First-principles data

r2SCAN+rVV10 gives a Fm-3m Na2O(111)/Pm-3m CsBr(110) stack a work of separation (WoS) of 0.240 J/m2, a minimum interfacial distance of 2.95 Å and an interfacial dipole of -0.374 eV.
DFT-r2SCAN predicts that rhombohedral Li6CdF12 [R-3] has a formation energy per atom of -2.27 eV/atom.
DFT-HSE06 predicts that orthorhombic SrCdGe [Pnma] has a calculated band gap of 0.00 eV.
DFT-r2SCAN gives tetragonal Ti5AlPb2 [I4/mcm] a shortest Al–Al bond length of 2.58 Å, a shortest Ti–Ti bond length of 2.58 Å, a closest Ti–Al contact distance of 2.76 Å and a closest Ti–Pb contact distance of 2.82 Å.